Computed values

r2SCAN meta-GGA run on La4PtSn [P21/m] finished: number of electrons in occupied 5d states per La atom = 2.1, lanthanum 5d band centre (filled states only, Fermi level at zero) = -1.63 eV, number of electrons in occupied 4f states per La atom = 0.1, lanthanum 4f band centre (filled states only, Fermi level at zero) = -1.62 eV, number of electrons in occupied 5d states per Pt atom = 8.8, platinum 5d band centre (filled states only, Fermi level at zero) = -3.75 eV
r2SCAN meta-GGA run on AgZn7Ga4 [P-3m1] finished: number of electrons in occupied 4p states per Ga atom = 2.6, gallium 4p band centre (filled states only, Fermi level at zero) = -4.33 eV
r2SCAN meta-GGA run on B2 ScIr [Pm-3m] finished: number of electrons in occupied 3d states per Sc atom = 1.9, scandium 3d band centre (filled states only, Fermi level at zero) = -3.17 eV, number of electrons in occupied 5d states per Ir atom = 8.1, iridium 5d band centre (filled states only, Fermi level at zero) = -3.26 eV
r2SCAN meta-GGA run on NiCuAu [C2/m] finished: number of electrons in occupied 3d states per Ni atom = 8.9, nickel 3d band centre (filled states only, Fermi level at zero) = -1.43 eV, number of electrons in occupied 3d states per Cu atom = 9.8, copper 3d band centre (filled states only, Fermi level at zero) = -2.61 eV, number of electrons in occupied 5d states per Au atom = 9.7, gold 5d band centre (filled states only, Fermi level at zero) = -4.98 eV
r2SCAN meta-GGA run on ordered Mg0.5Zn1.5Rh [P21/m] finished: number of electrons in occupied 4d states per Rh atom = 8.9, rhodium 4d band centre (filled states only, Fermi level at zero) = -2.11 eV, number of electrons in occupied 3d states per Zn atom = 10, zinc 3d band centre (filled states only, Fermi level at zero) = -7.18 eV
r2SCAN meta-GGA run on ordered Rh2As0.8P0.2 [R-3m] finished: number of electrons in occupied 4d states per Rh atom = 8.3, rhodium 4d band centre (filled states only, Fermi level at zero) = -2.70 eV, number of electrons in occupied 4s states per As atom = 1.5, arsenic 4s band centre (filled states only, Fermi level at zero) = -12.71 eV, number of electrons in occupied 4p states per As atom = 3.3, arsenic 4p band centre (filled states only, Fermi level at zero) = -5.40 eV
r2SCAN+U run on La2CoPdO6 [P21/c] finished: number of electrons in occupied 5d states per La atom = 1.1, lanthanum 5d band centre (filled states only, valence band top at zero) = -3.28 eV, number of electrons in occupied 4f states per La atom = 0.2, lanthanum 4f band centre (filled states only, valence band top at zero) = -2.31 eV, number of electrons in occupied 3d states per Co atom = 7.1, cobalt 3d band centre (filled states only, valence band top at zero) = -2.92 eV
r2SCAN meta-GGA run on Sr2Rh4GeBi3 [P-4m2] finished: number of electrons in occupied 4d states per Rh atom = 8.6, rhodium 4d band centre (filled states only, Fermi level at zero) = -2.33 eV, number of electrons in occupied 4s states per Ge atom = 1.6, germanium 4s band centre (filled states only, Fermi level at zero) = -8.62 eV, number of electrons in occupied 4p states per Ge atom = 2.9, germanium 4p band centre (filled states only, Fermi level at zero) = -2.95 eV